Simulation summary

Sn2GeSi (P-4m2, No. 115) was studied in r2SCAN, where its cell volume V equals 111.8 Å³ and its number of formula units Z equals 1.

W3Ge2Si4 (C2/m, No. 12) was studied in rev-vdW-DF2, where its cell volume V (18 atoms) equals 258.4 Å³ and its volume per atom equals 14.35 Å³.

Within PBE, copper thiogallate (P3m1, No. 156) is found to have a cell volume V of 78.90 Å³ and a number of atoms in the cell of 4.

Ta2Si3As (P2_1/m, No. 11) was studied in r2SCAN, where its cell volume V (12 atoms) equals 188.2 Å³.

Within r2SCAN, InAlTeO6 (P2) is found to have a cell volume V of 197.3 Å³ and a number of formula units Z of 2.

Within r2SCAN, the aluminum titanium oxide Al2Ti2O7 (Cm, No. 8) is found to have a cell volume V (44 atoms) of 462.4 Å³.

Within r2SCAN, intermetallic BaLaMg2Rh (P4/mmm, No. 123) is found to have a cell volume V of 152.3 Å³, a number of formula units Z of 1 and a volume per atom of 30.47 Å³.

Within N12, the beryllium selenide BeSe2 (Pa-3, No. 205) is found to have a cell volume V (Z = 4) of 201.4 Å³ and a volume per atom of 16.79 Å³.